CrNiIrPt (Pmmm) by PBEsol -> softest optical mode frequency at q = 0 (negative if unstable) 101.9 cm⁻¹
SnSiO3 (P21/c) by HSE06 -> magnetic moment 0.00 Bohr magnetons per atom
La3MnAl3Sn2 (P-62m) by r2SCAN -> DOS(E_F) 0.46 per eV per atom
RuTi3Al4 (P4/mmm) by LDA -> DOS near E_F (about ±0.2 eV) 0.911 states/eV per atom
Cs2MgBr3Cl (Immm) by r2SCAN+rVV10 -> electron DOS effective mass 0.38 m0, effective density of states in the conduction band at 300 K 6e+18 cm⁻³, energy difference between the first and second conduction bands 0.94 eV, effective hole mass 7.7 m0, density of states effective mass of holes 14 m0, effective valence band density of states (300 K) 1.3e+21 cm⁻³
Ca3AlAs3 (Pnma) by r2SCAN -> volume 24.6 Å3/atom
AlB2-type MgB2 by revPBE+D3 (remark: the same as without the splitting, since it is a metal in revPBE+D3) -> NAC-corrected ω_max at Γ 706 cm⁻¹
ZrSiO4, vacancy-mediated N diffusion on the O sublattice, zircon-type, 1+ charge state by RPA+ on HSE06's orbitals (remark: In r2SCAN a form with the empty site further from the guest, or the host further rearranged, lies up to 0.5 eV below the lowest compact form; The r2SCAN search in 96 sites also met a path whose top is at only about 1.8 eV; this method missed its lab check) -> migration barrier along [1 0 0] 2.15 eV
nickelphosphide (Ni3P) by r2SCANh -> modulus of elasticity in shear (isotropic) 60.9 GPa, polycrystalline elastic modulus E 168 GPa, Poisson's ratio of a randomly oriented polycrystal 0.378, elastic stiffness c11 282 GPa, elastic stiffness c12 213 GPa, elastic stiffness c13 192 GPa
InGa2Te3 (C2/m) by r2SCAN+rVV10 shifted to the HSE06 gap -> static index of refraction (electronic only) 3.02, ε_inf 9.11, index of refraction at 589 nm 3.51, Δn (long-wavelength limit) 0.032, Δn(589 nm) 0.159, threshold energy for direct absorption of 1 per micrometer 1.75 eV
Ti2MoGe6 (C222) by WC (remark: doubtful: it includes the strain energy of another functional's geometry) -> formation energy from the elements -0.42 eV/atom
PdCuAu14 (P4/mmm) by r2SCAN -> volume 17.0 Å3/atom